{"compound": "Rh4CaGe6", "space_group": "I-42m", "method": "r²SCAN", "absorption of a small sphere in water (400 to 700 nm) [μm²/μm³]": 9.4, "absorption of a small sphere in water (700 to 1350 nm) [μm²/μm³]": 4.3}
{"compound": "SnAlCuSe4", "space_group": "I-4", "system": "point defect N_{Se}", "method": "r²SCAN+rVV10 with HSE06 band edges", "remark": "further charges may be stable", "emission width at 300 K (electron capture at charge 0) [eV]": 0.25}
{"compound": "SnIr2LaSb", "space_group": "P4/nmm", "method": "r²SCAN", "plasma frequency [eV]": 3.59, "rms Fermi velocity [×10⁵ m/s]": 4.68, "resistivity times mean free path [×10⁻¹⁶ Ω m²]": 19.0, "lowest plasma frequency [eV]": 2.52, "highest plasma frequency [eV]": 4.01, "resistivity times mean free path along best axis [×10⁻¹⁶ Ω m²]": 15.3}
{"compound": "Al4CoMn3", "space_group": "P4/mmm", "system": "point defect Cd_{Al} (12-fold site), 1 out of 16", "method": "PET-OMat-S (machine-learned potential)", "substitution energy [eV]": 1.66}